Calculated properties

According to r2SCAN+rVV10, AgOsOCl4 (P-1) has a D(E_F) of 0.50 per eV per atom.
According to r2SCAN+rVV10, AgGaSe2 (Pmn21) has a D(E_F) of 0.024 per eV per atom.
According to DFT-r2SCAN, Ba3Sr3Au4 (Amm2) has a D(E_F) of 0.70 per eV per atom.
At the DFT-r2SCAN level, Ti3PdZn4 (Pmmn) shows a D(E_F) of 0.50 per eV per atom.
At the DFT-r2SCAN level, In3Ga8Sn3 (Immm) shows a D(E_F) of 0.41 per eV per atom.
At the r2SCAN+rVV10 level, Y6Rh2AuTe3 (C2/m) shows a D(E_F) of 0.48 per eV per atom.
At the DFT-r2SCAN level, Fe2Ni (C2/m) shows a D(E_F) of 0.81 per eV per atom.
According to DFT-r2SCAN, ScPt2ZnGa2 (P-3m1) has a D(E_F) of 0.41 per eV per atom.
According to r2SCAN+rVV10, Bi3Te4 (C2/m) has a D(E_F) of 0.38 per eV per atom.
According to DFT-r2SCAN, LaScSn6 (P4/mmm) has a D(E_F) of 0.59 per eV per atom.
According to DFT-r2SCAN, TiMoPt2 (P4/mmm) has a D(E_F) of 0.52 per eV per atom.
At the r2SCAN+U level, NiPtO4 (Cmmm) shows a D(E_F) of 0.11 per eV per atom.
At the DFT-r2SCAN level, CrTiSe3 (P21/m) shows a D(E_F) of 0.20 per eV per atom.
At the DFT-r2SCAN level, La5Ni2In4 (Pbam) shows a D(E_F) of 0.70 per eV per atom.
According to r2SCAN+rVV10, TiNbS4 (C2/m) has a D(E_F) of 0.39 per eV per atom.
At the DFT-r2SCAN level, ZnAl4 (R-3m) shows a D(E_F) of 0.34 per eV per atom.
According to DFT-r2SCAN, La2InGa4Al3 (P-4m2) has a D(E_F) of 0.37 per eV per atom.
At the DFT-r2SCAN level, Ca5Mg (Cmmm) shows a D(E_F) of 1.07 per eV per atom.
At the DFT-r2SCAN level, Ca2Co5Si4 (Fmmm) shows a D(E_F) of 0.32 per eV per atom.
At the DFT-r2SCAN level, Ba2Sr2Pd3 (C2/m) shows a D(E_F) of 0.34 per eV per atom.
According to DFT-r2SCAN, ScNi2B2 (I4/mmm) has a D(E_F) of 0.60 per eV per atom.
According to DFT-r2SCAN, MgZrTi2C (P4/mmm) has a D(E_F) of 0.34 per eV per atom.
At the r2SCAN+rVV10 level, Ba2RuPtP (P4/nmm) shows a D(E_F) of 0.42 per eV per atom.
According to DFT-r2SCAN, V2RuIr5 (Amm2) has a D(E_F) of 0.48 per eV per atom.
At the DFT-r2SCAN level, ordered Ba0.5Sr0.5Pt5 (Pmmm) shows a D(E_F) of 0.52 per eV per atom.
According to DFT-r2SCAN, Zr5In3 (Cmmm) has a D(E_F) of 0.76 per eV per atom.
At the DFT-r2SCAN level, La2TiPd4Sb3 (P-4m2) shows a D(E_F) of 0.41 per eV per atom.
According to DFT-r2SCAN, Y5Ni2Se2 (Cmce) has a D(E_F) of 0.70 per eV per atom.
According to r2SCAN+rVV10, Nb4MoS10 (R3m) has a D(E_F) of 0.44 per eV per atom.
According to DFT-r2SCAN, MgRhAl4 (Pmma) has a D(E_F) of 0.24 per eV per atom.
According to DFT-r2SCAN, ScAgZn4 (F-43m) has a D(E_F) of 0.55 per eV per atom.
According to DFT-r2SCAN, ordered BaSn1.5Ge0.5 (Pmm2) has a D(E_F) of 0.44 per eV per atom.